* AuMg$_{4}$Pt$_{3}$ in P4/mmm, (101) facet, terminated by a half layer of Pt over Mg and Pt: r2SCAN meta-GGA outer atoms move out from slab middle (Pt) -0.15 Å
* ScTiSbO6 in P-31c, (11-20) surface, ending in 2 O over O: r2SCAN meta-GGA outer atoms move out from slab middle (O) -0.09 Å